According to r2SCAN meta-GGA, CaAuSn (space group F-43m, cubic) has a unit cell volume (12 atoms) of 312.4 Å³ and a volume per atom of 26.03 Å³.
According to r2SCAN meta-GGA, monoclinic strontium zinc tungstate has a unit cell volume (20 atoms) of 250.0 Å³.
According to BEEF-vdW, PrAg2Ga2 (space group I4/mmm, tetragonal) has a unit cell volume of 216.7 Å³, a number of atoms in the cell of 10 and a volume per atom of 21.67 Å³.
According to DFT (PBE), CuZnSn2O6 (space group R3) has a unit cell volume (hexagonal axes, Z = 3) of 355.6 Å³ and a volume per atom of 11.85 Å³.
According to r²SCAN+U+rVV10, cubic nickel(II) oxide has a unit cell volume (Z = 4) of 72.48 Å³.
At the PET-OMat-S (machine-learned potential) level, Fe6Al2PN (space group C2/m, monoclinic) shows a unit cell volume (Z = 2) of 233.8 Å³ and a volume per atom of 11.69 Å³.
At the r2SCAN meta-GGA level, YPd4Zn2Al (space group R-3m, rhombohedral) shows a unit cell volume (hexagonal axes, Z = 3) of 383.0 Å³.
According to DFT-LDA, ordered VZn1.5Hg0.5Ga (space group Fmmm, orthorhombic) has a unit cell volume (32 atoms) of 447.4 Å³ and a volume per atom of 13.98 Å³.
According to r²SCAN+U+rVV10, Mn2Sb3O5I3 (space group P-1, triclinic) has a unit cell volume of 599.0 Å³ and a number of atoms in the cell of 26.
At the r2SCAN meta-GGA level, CaYIr3Ga (space group R3m) shows a unit cell volume (hexagonal axes, Z = 3) of 320.0 Å³.
According to PET-OMat-S (machine-learned potential), ZnSiBi2 (space group I-42d) has a unit cell volume (Z = 4) of 512.3 Å³.
According to OFR2, MgCd5S6 (space group R3, rhombohedral) has a unit cell volume (hexagonal axes, 36 atoms) of 880.7 Å³.
According to r²SCAN+SOC, Ti2Al3 (space group C2/m, monoclinic) has a unit cell volume (Z = 2) of 161.0 Å³.
At the r2SCAN meta-GGA level, paraelectric lithium tantalate shows a unit cell volume (hexagonal axes, Z = 6) of 318.0 Å³.
According to r2SCAN meta-GGA, LaNi2Pt3 (space group P6/mmm, hexagonal) has a unit cell volume (Z = 1) of 100.9 Å³ and a volume per atom of 16.82 Å³.
At the DFT (PBEsol) level, yttrium gallium garnet (space group Ia-3d, cubic) shows a unit cell volume (160 atoms) of 1843 Å³.
According to PBE+D3(BJ), ordered In0.5Ga0.5S (space group P3m1, trigonal) has a unit cell volume of 189.5 Å³, a number of atoms in the cell of 8 and a volume per atom of 23.69 Å³.
According to HSE06 hybrid DFT, cesium tetrachloroaurate (space group C2/c, monoclinic) has a unit cell volume (24 atoms) of 837.1 Å³.
According to DFT (PBEsol), CaNiO (space group P42/mmc) has a unit cell volume (6 atoms) of 84.43 Å³.
At the DFT (PBEsol) level, FeNi9Cu2 (space group P4/mmm, tetragonal) shows a unit cell volume (Z = 1) of 126.9 Å³.
According to DFT (PBE), Sr2TaVO6 (space group C2/m, monoclinic) has a unit cell volume of 252.0 Å³, a number of atoms in the cell of 20 and a volume per atom of 12.60 Å³.
According to r2SCAN meta-GGA, InTaF3 (space group P1, triclinic) has a unit cell volume (80 atoms) of 1410 Å³ and a volume per atom of 17.62 Å³.
According to SevenNet-l3i5 (machine-learned potential), HfMoSi2 (space group Pmm2, orthorhombic) (remark: doubtful: it relaxed to a cell whose proportions differ from the given one's by over 8%) has a unit cell volume (Z = 1) of 65.76 Å³.
According to r²SCAN+rVV10, SiSe2 (space group P-3m1) has a unit cell volume (3 atoms) of 65.07 Å³.